Formula & Space group & System & Functional & Remark & Formation energy [eV] \\
\hline
MnIr3 & P63/mmc & neutral missing Mn atom (v_Mn), Mn-rich & DFT-r2SCAN & - & 3.00 \\
ordered In0.125Ga0.375Al0.5P & R3m & neutral Ga on the Al site (Ga_Al) (site 1 of 4), 48-atom cell, from the pure elements & DFT-r2SCAN & - & 0.47 \\
Cs3CdCl5 & I4/mcm & neutral missing Cl atom (v_Cl) (6-fold site), 36-atom cell, from the pure elements & AM05 & doubtful: it includes the strain energy of another functional's geometry & 3.32 \\
Sn3Si3N8 & C2 & neutral Sn vacancy (site 2 of 2), 28-atom cell, from the pure elements & mBEEF & doubtful: it includes the strain energy of another functional's geometry & 6.84 \\
NbV3O8 & Cm & neutral Nb vacancy, Nb-rich & r2SCAN+U & - & 6.71 \\
Co3Sn7 & Im-3m & neutral missing Sn atom (v_Sn) (7-fold site), 40-atom cell, Co-rich & MACE-MPA-0 (machine-learned potential) & - & 0.18 \\
Ca2B2O5 & P21/c & neutral missing B atom (v_B), site 4e at 0.34 0.54 0.34, B-rich & DFT-r2SCAN & - & 8.96 \\
B1 CdO & - & neutral missing Cd atom (v_Cd), Cd-rich & DFT-r2SCAN & - & 4.45 \\
HfTiNi2Si8 & P1 & neutral Si vacancy (site 7 of 8), 36-atom cell, from the pure elements & r2SCAN+rVV10 & - & 1.42 \\
YCu2Te3 & C2/m & neutral missing Cu atom (v_Cu), Cu-rich & r2SCAN+rVV10 & - & 0.39 \\
ordered Sn0.75Ge0.25O2 & Immm & neutral missing O atom (v_O), site 4h at 0 0.2 0.5, O-rich & DFT-r2SCAN & - & 4.03 \\
Sn3GeSi10 & Cm & neutral H in an interstitial position (H_i), 42-atom cell, from the pure elements & r2SCAN+SOC & doubtful: it includes the strain energy of another functional's geometry & 0.86 \\
RhCo3N & Pm-3m & neutral Co-on-Rh antisite, 40-atom cell, from the pure elements & DFT-r2SCAN & - & 0.19 \\
IrO2 & P42/mnm & neutral O vacancy, 24-atom cell, Ir-rich & DFT-PBEsol & - & 2.25 \\
Ba2Au2Al6Si3 & I4mm & neutral missing Al atom (v_Al) (4-fold site), 26-atom cell, from the pure elements & DFT-PBEsol & - & 0.66 \\
Ba2Mg3AgGe4 & P-4m2 & neutral missing Mg atom (v_Mg), site 2g at 0 0.5 0.63, Mg-rich & DFT-r2SCAN & - & 0.87 \\